Calculated properties

Calculations on SrSnSe$_{3}$ (space group P6$_{3}$mc, no. 186) with MACE-MPA-0 (machine-learned potential) yield a unit cell volume (Z = 2) of 296.6 Å³.

With r²SCAN, we obtain for Ba$_{5}$Ir$_{4}$VO$_{18}$ (space group P1, no. 1) a unit cell volume (28 atoms) of 441.8 Å³.

With DFT-LDA, we obtain for TiPt (space group R-3m) a cell volume V (hexagonal axes) of 89.77 Å³ and a number of formula units Z of 3.

Calculations on Ba$_{4}$As$_{2}$Te (space group I4$_{1}$/amd, no. 141) with r2SCAN+rVV10 yield a unit-cell volume of 1196 Å³ and a number of formula units Z of 4.

With r²SCAN, we obtain for LuCoGeSi (space group Cmcm, no. 63) a volume of the conventional unit cell (Z = 4) of 257.1 Å³.

With HSE12s, we obtain for tetragonal Na2TlPSe4 (space group I-42m, tetragonal) a volume of the conventional unit cell (16 atoms) of 459.3 Å³.

With r2SCAN+U, we obtain for Sr$_{2}$NiPoO$_{6}$ (space group P2$_{1}$/c, no. 14) a unit cell volume (Z = 2) of 264.6 Å³ and a volume per atom of 13.23 Å³.

With GGA-PBE, we obtain for rock-salt lead selenide a conventional cell volume of 239.9 Å³ and a number of formula units Z of 4.

Calculations on BaZrSn2O7 (space group C2) with HSE yield a unit-cell volume of 360.1 Å³ and a number of atoms in the cell of 22.

With SCAN, we obtain for zinc-blende gallium arsenide (space group F$\bar{4}$3m, no. 216) a volume of the unit cell (Z = 4) of 181.9 Å³ and a volume per atom of 22.74 Å³.

With PBE+D3, we obtain for brucite MgH$_{2}$O$_{2}$ (space group P$\bar{3}$m1, no. 164) a cell volume V (Z = 1) of 39.31 Å³ and a volume per atom of 7.862 Å³.

With PET-OMat-S (machine-learned potential), we obtain for NbRuCu$_{4}$ (space group F$\bar{4}$3m, no. 216) a unit cell volume of 311.4 Å³, a number of formula units Z of 4 and a volume per atom of 12.97 Å³.

Calculations on ScNbCo$_{2}$Sn$_{2}$ (space group R3m, no. 160) with PET-OMat-S (machine-learned potential) yield a cell volume (hexagonal axes) of 335.1 Å³, a number of atoms in the cell of 18 and a volume per atom of 18.62 Å³.

With r²SCAN, we obtain for Ti$_{8}$N$_{7}$ (space group Fm$\bar{3}$m, no. 225) a volume of the conventional unit cell (60 atoms) of 604.2 Å³.

With r2SCAN+rVV10, we obtain for Ac$_{2}$AgS (space group Cmcm, no. 63) a conventional cell volume (Z = 4) of 482.6 Å³.

With GGA-PBEsol, we obtain for ordered MgS$_{0.5}$Se$_{0.5}$ (space group R3m, no. 160) a cell volume (hexagonal axes) of 291.4 Å³, a number of atoms in the cell of 12 and a volume per atom of 24.28 Å³.